{"formula": "CoSbS", "sg": "#198", "xc": "HSE06 hybrid DFT", "complexity factor of the holes in HSE06": 6.1, "hole mass in HSE06, in the lightest direction [mₑ]": 0.41, "hole mass in HSE06, in the heaviest direction [mₑ]": 0.41, "least vertical distance from the holes' band to the next, near its edge, in HSE06 [eV]": 0.50, "assured complexity factor of the holes in HSE06": 6.1, "assured density-of-states mass of the holes in HSE06 [mₑ]": 1.38}